DFT results

Within r2SCAN with HSE06 band edges, O vacancy in K2Zr(BO3)2 (R-3m) is found to have a transition level above valence band (+2/+1) of 2.76 eV, a transition level below conduction band (+2/+1) of 2.54 eV, a transition level above valence band (+1/0) of 3.03 eV, a transition level below conduction band (+1/0) of 2.27 eV, a transition level above valence band (0/-1) of 4.92 eV and a transition level below conduction band (0/-1) of 0.38 eV.

SrPd$_3$Au$_9$ (C2/m, monoclinic) was studied in r²SCAN, where its states at Fermi level with spin-orbit coupling equals 0.34 per eV per atom.